Simulation summary

## calcium-ferrite-type CaCo₂O₄, H interstitial, growth conditions most conducive to defect formation
r2SCAN with HSE06 band edges results
E_form at the VBM (q = +1): -0.23 eV
E_form at the VBM (q = 0): 1.86 eV

## TiPtPd₂ in P4/mmm, No. 123, lattice fixed to that of HfPtPd₂
HSEsol+SOC results
electronic DOS in a window of about ±0.2 eV centered on the Fermi energy: 0.238 states/eV per atom
average electron speed at the Fermi level: 3.461 10⁵ m/s

## MoO3-II in P21/m, Cl on O's site, site 2e at 0.23 0.25 0.45, in equilibrium with the phases into which the crystal would decompose
r2SCAN+rVV10 with HSE06 band edges results
remark: further charges may be stable
ΔH_f (E_F = E_VBM + E_g/2): 1.32 eV

## Sc₃Hf₂AlRh₆ in Immm, No. 71, (010) plane strained biaxially by -3.6%
PBEsol results
lowest zone-centre optic mode frequency (negative when imaginary): 91.83 cm-1

## Hf₄NH₅ in R3m, No. 160
r2SCAN, intrinsic part, bands filled at 300 K results
spin Hall conductivity (r2SCAN): -861 ħ/e S/cm
σ_SH (r2SCAN, spin ∥ spin current): 289 ħ/e S/cm

## high-temperature clinoenstatite (MgSiO₃), Cl on the O site, crystallographic site 8f, atomic coordinates (0.12, 0.25, 0.16)
HSE06 results
(-/+) transition level above the valence band: 5.32 eV
(-/+) transition level below the conduction band: 1.26 eV

## Rb₂NaBAs₂ in C2/m, No. 12
r2SCAN+rVV10 results
per-atom electron population of the occupied Rb(4p) states: 6.0
centroid of the occupied Rb 4p PDOS (E_VBM = 0): -11.62 eV
per-atom electron population of the occupied B(2p) states: 2.5
per-atom electron population of the occupied As(4s) states: 1.6
centroid of the occupied As 4s PDOS (E_VBM = 0): -9.79 eV
per-atom electron population of the occupied As(4p) states: 4.2

## wurtzite BP in P63mc, P vacancy
r2SCAN with HSE06 band edges results
zero-phonon energy for electron capture at a centre of charge +1: 1.09 eV
Franck-Condon shift d_FC for capture of an electron by a center of charge +1: 0.06 eV
luminescence band maximum for radiative capture of an electron by the defect with charge +1: 1.04 eV
300 K emission peak width (FWHM) for capture of a CBM electron by the +1 charge state: 0.13 eV